Simulation summary

Cr2Co4P3 (Pm), double counting: fixed, bands: r2scan, kelvin: 600
functional: r2SCAN+DMFT at 600 K with a fixed double counting
magnetic-ion PDOS normalized to the total DOS at the poorer DMFT gap edge (0 when the gap is absent or determined by a wide band): 0.00 %

AlFe7N2 (Fm-3m), double counting: fixed, bands: r2scan, kelvin: 600
functional: r2SCAN+DMFT at 600 K with no U on the anions and a fixed double counting
magnetic-ion PDOS normalized to the total DOS at the poorer DMFT gap edge (0 when the gap is absent or determined by a wide band): 0.00 %

MnNb4Te4 (Ibam), double counting: fixed, bands: pbesol, kelvin: 600
functional: PBEsol+DMFT at 600 K with a fixed double counting
magnetic-ion PDOS normalized to the total DOS at the poorer DMFT gap edge (0 when the gap is absent or determined by a wide band): 0.00 %

Fe3GdSi2 (P6/mmm), double counting: fixed, kelvin: 600
functional: r2SCAN+DMFT at 600 K with a fixed double counting
magnetic-ion PDOS normalized to the total DOS at the poorer DMFT gap edge (0 when the gap is absent or determined by a wide band): 0.00 %

NbRuBa2O6 (I41/amd), double counting: following, bands: pbesol, kelvin: 600
functional: PBEsol+DMFT at 600 K
magnetic-ion PDOS normalized to the total DOS at the poorer DMFT gap edge (0 when the gap is absent or determined by a wide band): 0.00 %

Nb2VS9 (P21/m), double counting: fixed, bands: pbesol, kelvin: 600
functional: PBEsol+DMFT at 600 K with a fixed double counting
magnetic-ion PDOS normalized to the total DOS at the poorer DMFT gap edge (0 when the gap is absent or determined by a wide band): 25 %

Ti4Sr4O11 (Amm2)
functional: PBEsol+DMFT at 600 K
magnetic-ion PDOS normalized to the total DOS at the poorer DMFT gap edge (0 when the gap is absent or determined by a wide band): 0.00 %